DFT results

* Cs2RbKCl2F2 (P2/m): r2SCAN+D3(BJ) (remark: doubtful: the cell and its end members may not have kept one structure) energy of mixing ΔE$_{mix}$ (reference states: Cs$_{2}$RbKF$_{4}$ and Cs$_{2}$RbKCl$_{4}$, both in space group P2/m) 116.0 meV per atom